Simulation summary

Hf$_{2}$SiN$_{4}$ (P-3m1)
functional: DFT-PBEsol
lowest optical phonon at the zone centre (negative if imaginary): 107.2 cm⁻¹

FeS (P4/nmm), +1% uniaxial strain along [100]
functional: HSE06+D3(BJ)
lowest optical phonon at the zone centre (negative if imaginary): 269.5 cm⁻¹

Fe3Si (Fm-3m)
functional: DFT-PBEsol
lowest optical phonon at the zone centre (negative if imaginary): 264.2 cm⁻¹

Pt$_{2}$Al$_{3}$ (P-3m1), -2.4% uniaxial strain along [0001]
functional: DFT-PBEsol
lowest optical phonon at the zone centre (negative if imaginary): 113.0 cm⁻¹

InAl$_{2}$As$_{3}$ (Imm2)
functional: DFT (r2SCAN)
lowest optical phonon at the zone centre (negative if imaginary): 71.62 cm⁻¹
mean lattice thermal conductivity at 300 K: 26.03 W/(m K)
mean lattice thermal conductivity at 300 K with a single isotope of each element: 26.09 W/(m K)

ZrTi$_{2}$Se$_{6}$ (P-3m1), -3.6% uniaxial strain along [1-100]
functional: rVV10
lowest optical phonon at the zone centre (negative if imaginary): 23.60 cm⁻¹

MgCuZn$_{2}$ (I4/mmm)
functional: PET-MAD-S 1.6 (machine-learned potential)
lowest optical phonon at the zone centre (negative if imaginary): 114.0 cm⁻¹

YHBr$_{2}$ (P6$_{3}$/mmc)
functional: r2SCAN+D3(BJ)
lowest optical phonon at the zone centre (negative if imaginary): 18.58 cm⁻¹